CsAuCuTe2 [No. 67]; MACE-MPA-0 (machine-learned potential); lowest optical phonon at the zone centre (negative if imaginary): 23.58 cm⁻¹
Ta2PtGa3 [No. 166], constrained to the Ta2PtCu3 lattice; r2SCAN; lowest optical phonon at the zone centre (negative if imaginary): 58.87 cm⁻¹
Ta3Tl [No. 123]; HISS; lowest optical phonon at the zone centre (negative if imaginary): 114.2 cm⁻¹
Gd3GaO [No. 221]; r2SCAN (remark: not the ground state); lowest optical phonon at the zone centre (negative if imaginary): 79.26 cm⁻¹
TiNbCo4Al2 [No. 25]; PBEsol; lowest optical phonon at the zone centre (negative if imaginary): 126.0 cm⁻¹; electron-phonon coupling constant λ: 0.369; electrons' mean free path at 300 K: 2.164 nm
MoFe3Si2 [No. 123], +0.8% axial strain in the [001] direction; HISS; lowest optical phonon at the zone centre (negative if imaginary): 145.3 cm⁻¹
CdHg2Se2Te [Imm2], on the lattice of MgHg2Se2Te; PET-OMat-S (machine-learned potential); lowest optical phonon at the zone centre (negative if imaginary): 20.24 cm⁻¹
PdGe2TeS4Se [No. 1], constrained to the PdPt2TeS4Se lattice; r²SCAN+D3(BJ); lowest optical phonon at the zone centre (negative if imaginary): 93.91 cm⁻¹